* Mg5AgAu6 in Immm: r2SCAN bulk elastic modulus 96 GPa
* Be2ZnSe3 in Cc, point defect Sn(Zn): the study of a defect in HSE06 (with r2SCAN's lattice and size correction) donor ionisation energy E_C − E_D calculated with HSE06 1.91 eV, acceptor transition level of the defect above the valence band maximum (HSE06) 3.40 eV, HSE06 ionization energy of the deepest defect level, measured from the nearer band edge 1.61 eV